Calculated properties

r²SCAN+SOC gives free carriers (electrons) in CuAuIn$_{2}$Se$_{4}$ [#121] (remark: The undoped crystal's own electrons and holes change the coefficient by 10 μV/K or more up to 10¹⁸ per cm³ at 300 K, up to 10¹⁹ at 600 K and up to 10¹⁹ at 900 K, and the second set's often at heavier doping and lower temperature too. Those values hang on the gap, and on giving electrons and holes the same relaxation time. r2SCAN usually makes a gap too narrow. HSE06 gives these bands a gap of 0.22 eV) a Seebeck coefficient at 900 K (doping 1e+18 per cm³) of -28 μV/K, a Seebeck coefficient at 900 K (doping 1e+19 per cm³) of -46 μV/K and a Seebeck coefficient at 900 K (doping 1e+20 per cm³) of -90 μV/K.
DFT (r2SCAN) gives YPt3Ga2 [P6/mmm] an electrons per atom (filled shells, Y 4d) of 1.9, a band centre from the Fermi level (filled shells, Y 4d) of -3.09 eV, an electrons per atom (filled shells, Pt 5d) of 8.9, a band centre from the Fermi level (filled shells, Pt 5d) of -4.05 eV, an electrons per atom (filled shells, Ga 4s) of 1.1 and a band centre from the Fermi level (filled shells, Ga 4s) of -7.80 eV.
r²SCAN+rVV10 predicts that a tetragonal SnO$_{2}$(101)/rhombohedral Sb$_{2}$Te$_{3}$(0001) junction has a work of separation of 0.46 J/m², a shortest distance across of 2.81 Å and an interface dipole of 1.03 eV.
DFT (r2SCAN) gives K$_{2}$PbSe$_{2}$O$_{8}$ [#166] (-1.6% biaxial strain parallel to (11$\bar{2}$0)) a mean electronic relative permittivity of 3.110 and a long-wavelength refractive index (mean over directions) of 1.763.